Computed values

Ir1 Ru3 V4 in Pmmm / r²SCAN with spin–orbit coupling / MAE/V: 0.36 MJ/m³ / magnetocrystalline anisotropy energy: 0.061 meV per magnetic atom / μ₀H_K: 1.9 T / dimensionless magnetic hardness (κ): 1.44 / upper limit of the energy product: 43 kJ/m³ / total spin magnetisation (μ₀M_spin): 0.47 T
VCo7 in P-6m2 / r²SCAN with spin–orbit coupling / MAE/V: 0.77 MJ/m³ / magnetocrystalline anisotropy energy: 0.052 meV per magnetic atom / μ₀H_K: 1.6 T / dimensionless magnetic hardness (κ): 0.82 / upper limit of the energy product: 286 kJ/m³ / total spin magnetisation (μ₀M_spin): 1.20 T
Fe2Pt in I41/amd / r²SCAN with spin–orbit coupling / MAE/V: -2.73 MJ/m³ / magnetocrystalline anisotropy energy: -0.34 meV per magnetic atom / total spin magnetisation (μ₀M_spin): 1.85 T
Ca1 Cr1 F4 in I4/mcm / r²SCAN with spin–orbit coupling / MAE/V: -0.44 MJ/m³ / magnetocrystalline anisotropy energy: -0.22 meV per magnetic atom / total spin magnetisation (μ₀M_spin): 0.60 T